1. Sr2SnGeO6 [I4/m, No. 87]: DFT-r2SCAN mh* along the heaviest direction 2.68 m₀, energy separation between the highest and second-highest valence bands at the VBM k-point 0.00 eV, minimum energy separation to the next conduction band for states near the CBM 4.07 eV, minimum splitting between the top two valence bands near the VBM 0.00 eV
2. spinel CdGa2O4 [Fd-3m]: DFT-r2SCAN mh* along the heaviest direction 1.72 m₀, energy separation between the highest and second-highest valence bands at the VBM k-point 0.31 eV, minimum energy separation to the next conduction band for states near the CBM 4.22 eV, minimum splitting between the top two valence bands near the VBM 0.00 eV
3. LaAgSe2 [P-421m, No. 113]: DFT-r2SCAN mh* along the heaviest direction 0.85 m₀, energy separation between the highest and second-highest valence bands at the VBM k-point 0.42 eV, minimum energy separation to the next conduction band for states near the CBM 0.61 eV, minimum splitting between the top two valence bands near the VBM 0.36 eV
4. K2RhInH6 [Fm-3m, No. 225]: DFT-r2SCAN mh* along the heaviest direction 0.08 m₀, energy separation between the highest and second-highest valence bands at the VBM k-point 2.03 eV, minimum energy separation to the next conduction band for states near the CBM 0.00 eV, minimum splitting between the top two valence bands near the VBM 1.93 eV, conduction-band complexity factor 67.9
5. InTeI [P3m1]: r²SCAN+rVV10 mh* along the heaviest direction 2.19 m₀, energy separation between the highest and second-highest valence bands at the VBM k-point 0.00 eV, minimum energy separation to the next conduction band for states near the CBM 2.95 eV, minimum splitting between the top two valence bands near the VBM 0.00 eV
6. monoclinic Cu2GeS3: r²SCAN+rVV10 mh* along the heaviest direction 2.46 m₀, energy separation between the highest and second-highest valence bands at the VBM k-point 0.08 eV, minimum energy separation to the next conduction band for states near the CBM 0.58 eV, minimum splitting between the top two valence bands near the VBM 0.03 eV, energy of the lowest opposite-spin conduction state above the conduction band minimum 0.00 eV, energy separation between the VBM and the opposite-spin valence band edge 0.00 eV
7. Tl4SnS3 [I4cm]: r²SCAN+rVV10 mh* along the heaviest direction 0.69 m₀, energy separation between the highest and second-highest valence bands at the VBM k-point 0.11 eV, minimum energy separation to the next conduction band for states near the CBM 0.03 eV, minimum splitting between the top two valence bands near the VBM 0.00 eV, energy of the lowest opposite-spin conduction state above the conduction band minimum 0.00 eV, energy separation between the VBM and the opposite-spin valence band edge 0.00 eV
8. Na2CdBr2F2 [I4/mmm, No. 139]: DFT-r2SCAN mh* along the heaviest direction 2.60 m₀, energy separation between the highest and second-highest valence bands at the VBM k-point 0.31 eV, minimum energy separation to the next conduction band for states near the CBM 2.90 eV, minimum splitting between the top two valence bands near the VBM 0.00 eV
9. Ag2Hg7P8Br6 [C2/m, No. 12]: DFT-r2SCAN mh* along the heaviest direction 1.55 m₀, energy separation between the highest and second-highest valence bands at the VBM k-point 0.97 eV, minimum energy separation to the next conduction band for states near the CBM 0.68 eV, minimum splitting between the top two valence bands near the VBM 0.46 eV, energy of the lowest opposite-spin conduction state above the conduction band minimum 0.00 eV, energy separation between the VBM and the opposite-spin valence band edge 0.00 eV
10. K2Sn2O3 [I213]: DFT-r2SCAN mh* along the heaviest direction 0.27 m₀, energy separation between the highest and second-highest valence bands at the VBM k-point 2.23 eV, minimum energy separation to the next conduction band for states near the CBM 0.00 eV, minimum splitting between the top two valence bands near the VBM 2.08 eV, larger of the average electron and hole effective masses 0.95 m₀
11. Li2NbS3 [P-1, No. 2]: DFT-r2SCAN mh* along the heaviest direction 7.12 m₀, energy separation between the highest and second-highest valence bands at the VBM k-point 0.96 eV, minimum energy separation to the next conduction band for states near the CBM 0.31 eV, minimum splitting between the top two valence bands near the VBM 0.74 eV, energy of the lowest opposite-spin conduction state above the conduction band minimum 0.00 eV, energy separation between the VBM and the opposite-spin valence band edge 0.00 eV
12. Ge4As3P5 [Cm, No. 8]: DFT-r2SCAN mh* along the heaviest direction 1.20 m₀, density of states effective mass of holes mdh 1.41 m₀, energy separation between the highest and second-highest valence bands at the VBM k-point 0.23 eV, minimum splitting between the top two valence bands near the VBM 0.05 eV, limited electron DOS mass 3.62 m₀
13. Ag2MgSe2 [P-3m1, No. 164]: DFT-r2SCAN mh* along the heaviest direction 1.15 m₀, energy separation between the highest and second-highest valence bands at the VBM k-point 0.30 eV, minimum energy separation to the next conduction band for states near the CBM 2.78 eV, minimum splitting between the top two valence bands near the VBM 0.13 eV, energy of the lowest opposite-spin conduction state above the conduction band minimum 0.00 eV, energy separation between the VBM and the opposite-spin valence band edge 0.00 eV
14. Tl2HgGeS4 [I-42m, No. 121]: r²SCAN+rVV10 mh* along the heaviest direction 3.16 m₀, energy separation between the highest and second-highest valence bands at the VBM k-point 0.99 eV, minimum energy separation to the next conduction band for states near the CBM 1.08 eV, minimum splitting between the top two valence bands near the VBM 0.71 eV
15. TlLaCd3Se5 [P3m1]: r²SCAN+rVV10 mh* along the heaviest direction 2.41 m₀, energy separation between the highest and second-highest valence bands at the VBM k-point 0.38 eV, minimum energy separation to the next conduction band for states near the CBM 0.49 eV, minimum splitting between the top two valence bands near the VBM 0.24 eV, energy of the lowest opposite-spin conduction state above the conduction band minimum 0.00 eV, energy separation between the VBM and the opposite-spin valence band edge 0.00 eV
16. α-Hg3S2Cl2 [I213]: r²SCAN+rVV10 mh* along the heaviest direction 2.38 m₀, energy separation between the highest and second-highest valence bands at the VBM k-point 0.08 eV, minimum energy separation to the next conduction band for states near the CBM 0.78 eV, minimum splitting between the top two valence bands near the VBM 0.00 eV, larger of the average electron and hole effective masses 2.38 m₀